monoclinic La2Lu4O9 (space group C2/m, #12)
functional: r2SCAN
conventional cell volume (30 atoms): 425.4 Å³

orthorhombic BaNb2O3 (space group Cmcm, #63)
functional: r2SCAN
cell volume V: 724.8 Å³
number of atoms in the cell: 48

rhombohedral Cu6Pb (space group R-3m, #166)
functional: WC
cell volume V (hexagonal axes): 289.1 Å³
number of formula units Z: 3

orthorhombic TiCo2Al (space group Imm2, #44)
functional: PET-OMat-S (machine-learned potential)
volume of the unit cell: 100.3 Å³
number of formula units Z: 2

monoclinic In3AlN3As (space group Pm, #6)
functional: PBEsol
volume of the unit cell: 134.4 Å³
number of atoms in the cell: 8
volume per atom: 16.80 Å³

rhombohedral Mn6WO12 (space group R-3, #148)
functional: HSE06
cell volume V (hexagonal axes, 57 atoms): 587.7 Å³

LiAl(CN2)2 (space group Pnnm)
functional: LDA
volume of the unit cell: 151.2 Å³
number of formula units Z: 2

rhombohedral SiSbSe3 (space group R-3, #148)
functional: r2SCAN+D3(BJ)-ATM+SOC
volume of the unit cell (hexagonal axes, 30 atoms): 797.8 Å³

monoclinic FeTh2S5 (space group C2/c, #15)
functional: r2SCAN
volume of the unit cell: 691.5 Å³
number of atoms in the cell: 32

orthorhombic Hg3SnSe3Te (space group Amm2, #38)
functional: N12
conventional cell volume (16 atoms): 403.3 Å³
volume per atom: 25.21 Å³

monoclinic Rb3Sr2PaO6 (space group C2/m, #12)
functional: r2SCAN
volume of the conventional unit cell (24 atoms): 455.5 Å³
volume per atom: 18.98 Å³

InGaAl4N6 (space group Cm)
functional: MACE-MPA-0 (machine-learned potential)
conventional cell volume: 279.0 Å³
number of formula units Z: 2
volume per atom: 11.62 Å³